Ga₂SrBaSi₂ in #164, (101̄0) face, a half-occupied layer of BaSr termination above GaSi by r²SCAN -> outward displacement of the outermost Sr atoms relative to the slab centre 0.00 Å, outward displacement of the outermost Ba atoms relative to the slab centre 0.15 Å